Formula & Symmetry & Functional & Result \\
\hline
monoclinic TaNbAsP & Cm & DFT-LDA & cell volume 383.6 Å³; number of formula units Z 6 \\
tetragonal Cs$_{2}$SnCl$_{5}$I & I4mm & N12 & conventional cell volume 653.3 Å³; number of atoms in the cell 18 \\